DFT results

We ran r2SCAN meta-GGA on Ta₂Pt₃S₈ (tantalum platinum sulfide) (space group Pbam, #55) (temp. 600 K) and found that its median phonon mean free path for heat conduction is 43 nm, its median velocity of the phonons responsible for heat conduction is 2.1 km/s and its median lifetime of heat-carrying phonons is 16 ps.
When AuInSe2 (space group P42/m) (at 300 K) is calculated with r2SCAN+rVV10, the median phonon mean free path for heat conduction is 9.9 nm, the median velocity of the phonons responsible for heat conduction is 1.4 km/s and the median lifetime of heat-carrying phonons is 8.0 ps.
We ran r2SCAN meta-GGA on Zn2MnAl3S8 (space group R-3m) (at 600 K) and found that its median phonon mean free path for heat conduction is 34 nm, its median velocity of the phonons responsible for heat conduction is 3.7 km/s and its median lifetime of heat-carrying phonons is 8.6 ps.
We ran r2SCAN+rVV10 on ZnMnIn₄S₈ (zinc manganese indium sulfide) (space group Cm, #8) (temp. 300 K) and found that its median phonon mean free path for heat conduction is 47 nm, its median velocity of the phonons responsible for heat conduction is 2.2 km/s and its median lifetime of heat-carrying phonons is 22 ps.